[LDA] B6P (R-3m): unit cell volume (hexagonal axes, 42 atoms) = 356.9 Å³
[PET-OMat-S (machine-learned potential)] TaNbCo2Si4 (P-4m2): unit cell volume = 107.8 Å³, number of formula units Z = 1